First-principles data

- monoclinic Tl3Pm2HoSe6 (space group C2/m, no. 12): r2SCAN+rVV10 distance to the next valence band 1.02 eV
- orthorhombic LiAgS (space group Fddd, no. 70): r2SCAN distance to the next valence band 0.35 eV
- C11H10ClN3O (space group P-1): r2SCAN+rVV10 distance to the next valence band 0.01 eV
- triclinic C3H4N4 (space group P-1, no. 2): r2SCAN+rVV10 distance to the next valence band 0.19 eV
- orthorhombic AgZnF3 (space group Cmcm, no. 63): r2SCAN distance to the next valence band 0.00 eV
- trigonal Rb2Sc2In2O7 (space group P-31m, no. 162): r2SCAN distance to the next valence band 0.00 eV
- triclinic YCuMo2O8 (space group P1, no. 1): r2SCAN distance to the next valence band 0.65 eV
- Pm2(CN2)S2 (space group C2/m): r2SCAN distance to the next valence band 0.11 eV
- tetragonal FrBi4F13 (space group I-4, no. 82): r2SCAN distance to the next valence band 0.13 eV
- triclinic C38H30S2 (space group P-1, no. 2): r2SCAN+rVV10 distance to the next valence band 0.34 eV
- hexagonal Pm(OH)3 (space group P6_3/m, no. 176): r2SCAN distance to the next valence band 0.61 eV
- orthorhombic SrLaAgTeS2 (space group Cmcm, no. 63): r2SCAN+rVV10 distance to the next valence band 0.07 eV
- C8H12O4 (space group P-1): r2SCAN+rVV10 distance to the next valence band 0.08 eV
- orthorhombic ordered Rb0.5Li0.5AgCl2 (space group I222, no. 23): r2SCAN+rVV10 distance to the next valence band 1.48 eV
- orthorhombic FrHTe (space group Amm2, no. 38): r2SCAN+rVV10 distance to the next valence band 0.18 eV
- CsRbIn2I8 (space group R-3): r2SCAN+rVV10 distance to the next valence band 0.00 eV